DFT results

Task: estimate the r2SCAN+rVV10 result for cesium potassium bismuth chloride (Cs2KBi2Cl9) in P321, trigonal.
Answer: hole eff. mass (ab plane) 3.3 mₑ and m_h* along c 0.82 mₑ

Task: estimate the r2SCAN meta-GGA result for Gd2GeO5 in C2/c.
Answer: hole mass 2° off the c-axis 1.6 mₑ and b-axis hole mass m_h,b 16 mₑ

Q: What does r2SCAN+U give for monoclinic ilvaite CaFe3HO9Si2?
A: The m*_h,a is 2.3 mₑ.

Q: What does r2SCAN meta-GGA give for 8-MnP4 in C2/c, monoclinic?
A: The m*_h,a is 1.2 mₑ, the b-axis hole mass m_h,b is 2.1 mₑ and the hole effective mass perpendicular to the ab plane is 33 mₑ.